First-principles data

compound; symmetry; functional; result
SnTi₃O₈; No. 156; GGA-PBE; unit cell volume (12 atoms) 311.0 Å³
YCu₃Ga₄O₁₂; No. 12; r²SCAN; unit cell volume (Z = 2) 464.0 Å³
Li4HF3; Pm-3m; HSE; "unit cell volume (Z = 1) 64.60 Å³; volume per atom 8.075 Å³"
Pd3Au5; P-4m2; r²SCAN; "unit cell volume (8 atoms) 131.9 Å³; volume per atom 16.49 Å³"
zirconium selenite; No. 14; r²SCAN; unit cell volume (Z = 2) 286.7 Å³
CrTiN₂; No. 141; r²SCAN; "unit cell volume 147.4 Å³; number of formula units Z 4"
La₂ScAl₃O₉; No. 65; GGA-PBE; "unit cell volume 318.5 Å³; number of atoms in the cell 30; volume per atom 10.62 Å³"
MgPt₃; No. 221; LDA; unit cell volume (4 atoms) 58.76 Å³
Mg₂HgGe; No. 225; r2SCAN+D3(BJ); unit cell volume (16 atoms) 313.2 Å³
Li3MgTaO5; P-1; r²SCAN; "unit cell volume 186.6 Å³; number of atoms in the cell 20"
MgTaRh₂; No. 225; CHGNet 0.3.0 (machine-learned potential); "unit cell volume 249.9 Å³; number of formula units Z 4"
epsilon-copper(I) antimonide; -; GGA-PBEsol; "unit cell volume 114.5 Å³; number of atoms in the cell 8"
damiaoite (PtIn₂); -; r²SCAN; unit cell volume (12 atoms) 262.9 Å³
LiZnIn; No. 194; r²SCAN; "unit cell volume 111.9 Å³; number of atoms in the cell 6"
vanadium aluminium carbide MAX phase; No. 194; revTPSS; unit cell volume (8 atoms) 94.08 Å³
InGaAl₄N₃P₃; No. 8; r2SCAN0+SOC; "unit cell volume 373.6 Å³; number of atoms in the cell 24"
TiCu₅Zn₄; No. 123; r²SCAN; unit cell volume (10 atoms) 128.1 Å³
Mg₇Zn₂Fe₂₁O₃₉N; No. 8; r²SCAN; "unit cell volume 1492 Å³; number of atoms in the cell 140"
A15 Cr₃Ga; -; revPBE; unit cell volume (Z = 2) 98.40 Å³
cubic gallium mononitride; -; PBE0; unit cell volume (Z = 4) 90.96 Å³
LaCrMoN₄; No. 44; r²SCAN; unit cell volume (Z = 4) 343.8 Å³
TlAlH₄; No. 140; GGA-PBEsol; "unit cell volume 277.0 Å³; number of formula units Z 4"
Pd₄Cu₃Sn₂; No. 12; HSE; "unit cell volume 272.2 Å³; number of formula units Z 2; volume per atom 15.12 Å³"
SrCaMoTe₄; No. 10; r²SCAN; "unit cell volume 1821 Å³; number of atoms in the cell 56; volume per atom 32.51 Å³"
HfSnS₃Se; No. 156; r2SCAN+D3(BJ); unit cell volume (Z = 1) 140.5 Å³
YIn2AlP4; I4/mmm; PET-MAD-S 1.6 (machine-learned potential); "unit cell volume 329.1 Å³; number of formula units Z 2"
wolframite-type ScTaO4; P2/c; MACE-MPA-0 (machine-learned potential); unit cell volume (12 atoms) 143.7 Å³
gold dichloride; No. 2; r2SCAN+rVV10; unit cell volume (Z = 4) 296.4 Å³
In₃BAsSb₃; No. 160; MACE-MPA-0 (machine-learned potential); "unit cell volume (hexagonal axes, 24 atoms) 722.3 Å³; volume per atom 30.09 Å³"
HfZrNi2Si4; Pm; LDA; unit cell volume (8 atoms) 108.8 Å³
MnAsS4; C2/m; rVV10; unit cell volume (12 atoms) 235.6 Å³
KNaCaSiS₄; No. 18; HSE; "unit cell volume 376.3 Å³; number of formula units Z 2; volume per atom 23.52 Å³"